First-principles data

compound  symmetry  theory  result
Sr2La2CoFeO8  Pm  r2SCAN+U  magnetisation 0.00 T; lead of parallel spins over the best other order -2 meV per magnetic atom
NiCoCr4S8  F-43m  r2SCAN  magnetisation 0.34 T
TiV5Ga2  P-4m2  r2SCAN  magnetisation 0.15 T; spin polarisation at Fermi level -13 %
Ni3Rh3Ga  R-3  r2SCAN  magnetisation 0.49 T; spin polarisation at Fermi level -54 %
RaIrF6  R-3m  r2SCAN  magnetisation 0.094 T
KNp(SO4)2  P-1  r2SCAN+U  magnetisation 0.29 T
Ti4Ir2N  Fd-3m  r2SCAN  magnetisation 0.027 T; spin polarisation at Fermi level 19 %
CeTeSe  Immm  r2SCAN+rVV10  magnetisation 0.10 T; spin polarisation at Fermi level 94 %